Calculated properties

sodium silver cadmium arsenide (NaAgCdAs₂) [No. 119] was studied in r2SCAN, where its ρ equals 5.78 g/cm³, its cohesive energy of the solid equals 2.35 eV atom⁻¹ and its Fermi-level density of states equals 0.204 per eV per atom. cesium indium telluride (CsInTe₂) [No. 140] was studied in r2SCAN+rVV10, where its ρ equals 5.38 g/cm³, its energy above the lowest-energy combination of other phases equals -72 meV atom⁻¹ and its cohesive energy of the solid equals 3.03 eV atom⁻¹. ThFe2Si2 [I4/mmm] was studied in r2SCAN, where its ρ equals 8.08 g/cm³, its energy above the lowest-energy combination of other phases equals -41 meV atom⁻¹, its cohesive energy of the solid equals 5.46 eV atom⁻¹ and its Fermi-level density of states equals 0.48 per eV per atom. potassium molybdenum selenide (KMoSe₂) [No. 227] was studied in PBE, where its ρ equals 4.93 g/cm³, its energy above the lowest-energy combination of other phases equals 301 meV atom⁻¹ and its cohesive energy of the solid equals 3.64 eV atom⁻¹. K2PdAs2 [Cmcm] was studied in r2SCAN, where its ρ equals 3.94 g/cm³, its energy above the lowest-energy combination of other phases equals -75 meV atom⁻¹ and its cohesive energy of the solid equals 2.94 eV atom⁻¹. paratellurite (TeO₂) was studied in r2SCAN+D4, where its ρ equals 6.00 g/cm³ and its energy above the lowest-energy combination of other phases equals -64 meV atom⁻¹. Measurements on TeO2 (P41212) find a density of 5.9 g/cm³ (paratellurite, single crystal, 293 K). Within optB86b-vdW, alpha-BiB₃O₆ is found to have a ρ of 5.05 g/cm³ and an energy above the lowest-energy combination of other phases of 40 meV atom⁻¹. Measurements on it find a density of 4.896 g/cm³. Within r2SCAN, lithium silver fluoride (LiAgF₅) [No. 85] is found to have a ρ of 3.92 g/cm³, an energy above the lowest-energy combination of other phases of -1 meV atom⁻¹ and a cohesive energy of the solid of 2.89 eV atom⁻¹. Ruddlesden-Popper Sr₃Cr₂O₇ was studied in r2SCAN+U+rVV10, where its ρ equals 5.46 g/cm³ and its energy above the lowest-energy combination of other phases equals -4 meV atom⁻¹. iron scandium aluminum oxide (Fe₂Sc₃Al₃O₁₂) [No. 230] was studied in r2SCAN+U, where its ρ equals 4.14 g/cm³ and its energy above the lowest-energy combination of other phases equals 67 meV atom⁻¹. NaHoS2 [R-3m] was studied in r2SCAN+rVV10, where its ρ equals 4.77 g/cm³ and its energy above the lowest-energy combination of other phases equals -158 meV atom⁻¹. cesium zirconium bromide (CsZrBr₃) [No. 187] was studied in r2SCAN+rVV10, where its ρ equals 4.74 g/cm³ and its cohesive energy of the solid equals 3.89 eV atom⁻¹. Within r2SCAN, cesium lithium tungsten oxide (CsLiWO₄) [No. 13] is found to have a ρ of 5.85 g/cm³, an energy above the lowest-energy combination of other phases of 80 meV atom⁻¹ and a cohesive energy of the solid of 5.43 eV atom⁻¹. Within r2SCAN+rVV10, thallium mercury telluride (Tl₂HgTe₂) [No. 55] is found to have a ρ of 8.39 g/cm³, an energy above the lowest-energy combination of other phases of 57 meV atom⁻¹ and a cohesive energy of the solid of 2.31 eV atom⁻¹. Hg₃O₂Cl₂ [No. 14] was studied in r2SCAN, where its ρ equals 8.43 g/cm³, its energy above the lowest-energy combination of other phases equals 9 meV atom⁻¹ and its cohesive energy of the solid equals 1.96 eV atom⁻¹. In experiments on it, the density is 8.53 g/cm³ (monoclinic, black form). Within r2SCAN, GdLuAsS [No. 160] is found to have a ρ of 8.14 g/cm³, a cohesive energy of the solid of 5.52 eV atom⁻¹ and a Fermi-level density of states of 0.31 per eV per atom. Within r2SCAN, potassium platinum phosphide (K₂PtP₂) [No. 63] is found to have a ρ of 4.37 g/cm³, a cohesive energy of the solid of 3.22 eV atom⁻¹ and a Fermi-level density of states of 0.66 per eV per atom. magnesium calcium oxide (MgCaO₂) [No. 166] was studied in PBEsol, where its ρ equals 3.500 g/cm³, its average nearest-neighbour interatomic distance equals 2.219 Å, its a-axis lattice constant equals 3.184 Å, its lattice parameter c equals 15.62 Å and its average Ca-site bond length (6 nearest neighbors) equals 2.327 Å. LiAg₂Al intermetallic [No. 225] was studied in r2SCAN, where its ρ equals 6.68 g/cm³, its energy above the lowest-energy combination of other phases equals -31 meV atom⁻¹, its cohesive energy of the solid equals 2.95 eV atom⁻¹ and its Fermi-level density of states equals 0.26 per eV per atom. barium magnesium fluoride (BaMg₂F₆) [No. 12] was studied in r2SCAN, where its ρ equals 3.63 g/cm³, its energy above the lowest-energy combination of other phases equals 56 meV atom⁻¹ and its cohesive energy of the solid equals 5.10 eV atom⁻¹. lithium iron chloride (LiFe₂Cl₆) [No. 43] was studied in r2SCAN+rVV10, where its ρ equals 2.95 g/cm³ and its cohesive energy of the solid equals 3.54 eV atom⁻¹. UO2Cl2 [Pnma] was studied in PBE, where its ρ equals 4.99 g/cm³, its energy above the lowest-energy combination of other phases equals -42 meV atom⁻¹ and its cohesive energy of the solid equals 5.48 eV atom⁻¹. Experimentally, it has a density of 5.43 g/cm³. Within r2SCAN+rVV10, BaCuH3 [Pm-3m] is found to have a ρ of 5.75 g/cm³, an energy above the lowest-energy combination of other phases of 57 meV atom⁻¹, a cohesive energy of the solid of 3.05 eV atom⁻¹ and a Fermi-level density of states of 0.06 per eV per atom. Within r2SCAN, Heusler Ru₂TiSn is found to have a ρ of 10.02 g/cm³ and a cohesive energy of the solid of 5.78 eV atom⁻¹.